Task: estimate the HSE12s result for Zr2TiS2Se4 (P-3m1).
Answer: calculated smallest direct gap 0.637 eV

Experimentally, MgSe (F-43m) has a band gap of 4.05 eV (zinc blende, 300 K).
Task: estimate the DD-RSH-CAM result for B3 magnesium selenide.
Answer: calculated smallest direct gap 4.283 eV